{"compound": "Ti-Ni-In compound TiNiIn₂", "space_group": "Cmcm, #63", "method": "DFT-r2SCAN", "bulk modulus [GPa]": 102}
{"compound": "Ti-Co-Cu compound Ti₄Co₃Cu", "space_group": "Im3̄m, #229", "method": "DFT-r2SCAN", "max. atomic moment [μ_B]": 1.50, "saturation magnetization [T]": 0.18, "absolute spin polarisation at the Fermi level [%]": 50, "energy gain of the FM state over the most stable alternative spin configuration [meV per magnetic atom]": 81.6}
{"compound": "Mn-Cu-In-Sn compound Mn₂Cu₄InSn", "space_group": "P4/mmm, #123", "method": "DFT-r2SCAN", "mass density [g/cm3]": 8.40, "crystal binding energy relative to isolated atoms [eV atom⁻¹]": 3.50, "Fermi-level density of states [per eV per atom]": 0.26}
{"compound": "Pd4GeSi", "space_group": "P-6", "system": "-1.5% biaxial strain in the (0001) plane", "method": "DFT-r2SCAN", "mean atomic volume [Å3/atom]": 15}
{"compound": "VTiCN", "space_group": "P4/mmm, #123", "method": "DFT-PBEsol", "lowest zone-centre optic mode frequency (negative when imaginary) [cm⁻¹]": 254.1}
{"compound": "Hf-Cd compound HfCd₃", "space_group": "I4/mmm, #139", "method": "DFT-PBEsol", "(ρλ)_ab [10⁻¹⁶ Ω m²]": 12.99, "out-of-plane (c-axis) ρλ product [10⁻¹⁶ Ω m²]": 10.20}
{"compound": "(100) chalcopyrite copper aluminum telluride surface", "method": "r²SCAN+rVV10", "surface ionization energy [eV]": 5.3}
{"compound": "MoS2", "system": "sheet", "method": "DFT (LDA)", "computed Eg [eV]": 1.9}